First-principles data

ZrCoIrGa (F-43m); r2SCAN; unit cell volume (16 atoms) 241.9 Å³; volume per atom 15.12 Å³
trigonal Ge₆Ni₂Ru (P-3m1); LAK; cell volume V 148.4 Å³; number of formula units Z 1
tetragonal CoInRhTi (I-4m2); PBEsol; volume of the conventional unit cell (8 atoms) 116.0 Å³
double perovskite CuO₆Sr₂W; SevenNet-0 (machine-learned potential); unit-cell volume (20 atoms) 259.1 Å³